DFT results

PaRuZn2 (P21/m) by r2SCAN -> calculated band gap with spin-orbit coupling 0.00 eV
Ag1 Ni3 Sn4 Y2 (P-4m2) by r2SCAN -> states at the Fermi level 0.42 per eV per atom
TaO2(110) (P42/mnm) on a TiB(001) (Pnma) substrate by r2SCAN+rVV10 -> work of separation 3.14 J/m², shortest distance across 1.61 Å, contact potential 1.06 eV
Sr4Al6CrO16 (I-4m2), holes by HSE06 + SOC -> Seebeck coefficient at 600 K (doping 1e+18 per cm³) 657 μV/K, Seebeck coefficient at 600 K (doping 1e+19 per cm³) 459 μV/K, Seebeck coefficient at 600 K (doping 1e+20 per cm³) 265 μV/K, Seebeck coefficient at 600 K (doping 1e+21 per cm³) 91 μV/K
ZnPS3 on SnS by HSE06 with r2SCAN's spin-orbit shift -> calculated lower sheet's gap 2.13 eV, calculated upper sheet's gap 3.43 eV
Ce1 F6 Pd1 (P-31c) by r2SCAN -> net magnetic moment 0.00 μB per atom
amorphous La50Nb37Ta13 oxide by r2SCAN+rVV10 (remark: a learned potential made the glass) -> density 6.02 g/cm³
Ag1 Ga1 Se4 Zn2 (I-42m), substitutional aluminum on the zinc site (Al_{Zn}) by r2SCAN with HSE06 band edges -> transition level above valence band (+1/0) 1.82 eV, transition level below conduction band (+1/0) 0.02 eV
C1 I1 N1 (Pmmn) by PBEsol+D3(BJ)-ATM -> calculated smallest direct gap 3.813 eV
PtSn(10-11) (P63/mmc) on a BaHI(001) (P4/nmm) substrate by r2SCAN+rVV10 (remark: this method failed a lab check: work of separation) -> work of separation 0.56 J/m²
graphite contact to single-layer arsenene by r2SCAN+rVV10 -> unrelaxed work of separation 0.270 J/m², spacing 3.558 Å, work function of the contact 4.296 eV, change of vacuum level on adding the sheet 0.325 eV
Cd2P2Se6 (R-3) by r2SCAN+rVV10 -> layer thickness between outermost nuclei 3.54 Å, layer strain when freed 0.0 %, layer spacing in the crystal 6.74 Å, shortest contact between layers 3.86 Å
Br6 Cs1 Ga1 Np1 (P312) by r2SCAN+rVV10 -> energy above hull 174 meV/atom, cohesive energy 3.44 eV/atom, density 4.14 g/cm³, formation energy with spin-orbit coupling -1.478 eV/atom
Ge1 Se4 Th5 (Immm) by r2SCAN+rVV10 -> unscreened plasma energy of free electrons 4.61 eV, least unscreened plasma energy over polarisations 4.27 eV, lowest plasmon 13.49 eV, plasmonic quality −ε1/ε2 at 633 nm 0.76, sunlight absorbed by an opaque piece 39 %, daylight through a 10 nm film 57 %
C13H14N2O (P-1) by r2SCAN+rVV10 shifted to the HSE06 gap -> refractive index at long wavelengths 1.91, electronic permittivity 3.66, refractive index at 589 nm 2.13, birefringence at long wavelengths 0.731, birefringence at 589 nm 1.172, onset of direct absorption at 1 per μm 2.71 eV
Sr3Zr2O7 (I4/mmm), (100) surface, ending in Sr3Zr2O7 over Sr3Zr2O7, from the bulk band edges by HSE06 -> surface electron affinity 0.46 eV
C10H16O5 (P1) by HSE06 -> calculated least direct gap 7.22 eV, calculated band gap with spin-orbit coupling 7.07 eV
Se1 Y2 (Cmcm) by r2SCAN+rVV10 -> mean interband ε2 from 800 to 2500 nm 14
amorphous Si0.6Zr0.4O1.71N0.19 on a 4H-SiC substrate by r2SCAN with hybrid band edges (remark: a learned potential made the glass; this method failed a lab check: barrier for electrons) -> electron barrier 1.447 eV
Ce1 La3 Na4 Se8 (R-3m) by r2SCAN+rVV10 -> field gradient Vzz (La) 3.40 ×10²¹ V/m², field gradient's asymmetry (La) 0.08, quadrupole coupling size (La) 17.0 MHz, highest NQR line (La) 3.63 MHz
Au1 Mn3 Te4 Tl1 (Ima2) by r2SCAN+rVV10 -> largest atomic moment 4.26 μB, magnetisation 0.00 T, lead of parallel spins over the best other order -253 meV per magnetic atom
Cs2 Ga3 (I4/mmm) by r2SCAN -> mean Bader charge (Cs) 0.65 e, mean Bader charge (Ga) -0.43 e
Cr1 Fe14 Mn1 (Cmmm) by r2SCAN -> volume 11.9 Å³ per atom
ordered Mg1.5Zn0.5Rh (Cmmm) by r2SCAN (remark: elastically unstable) -> density 6.22 g/cm³
O1 Ti3 (Cmmm) by PBEsol -> lowest optical phonon at the zone centre (negative if imaginary) 207.3 cm⁻¹, electron-phonon coupling constant λ 0.259, electrons' mean free path at 300 K 6.508 nm
Cd3ZnSn2O8 (Pm), neutral Sn vacancy (site 1 of 2), 28-atom cell by PBEsol -> net spin moment of the cell 4 μB, largest spin moment on one atom 0.680 μB
MgRuGa (Amm2) by r2SCAN (remark: metallic, and in good metals electrons carry most of the heat) -> bulk over shear modulus 1.87, longitudinal sound speed 5.60 km/s, transverse sound speed 3.13 km/s, mean sound speed 3.49 km/s, Debye temperature 423 K, minimum lattice thermal conductivity 1.1 W/(m K)
Ga2 La3 Pt4 (C2/m), (010) facet, Ga2 La3 Pt4 termination above Ga2 La3 Pt4 by r2SCAN -> outer atoms move out from slab middle (Ga) 0.11 Å
Al1 O4 Rb1 Si1 (Pna21), substitutional boron on the silicon site (B_{Si}), in the growth that favours it most by r2SCAN with HSE06 band edges (remark: further charges may be stable) -> formation energy with Fermi level at valence band top (charge 0) 1.33 eV, formation energy with Fermi level at valence band top (charge -1) 4.13 eV
Ni2In3 deposited on InAlAs2(110) by r2SCAN -> interface energy 0.81 J/m²
As3 Cs1 O8 (C2/c) by r2SCAN -> hole mass (at 9° from [10−1]) 2.0 m_e, hole mass (along b) 4.6 m_e, hole mass (at 2° from [101]) 5.4 m_e
Cu2 Nd1 Si2 (I4/mmm) by r2SCAN -> formation energy -0.63 eV per atom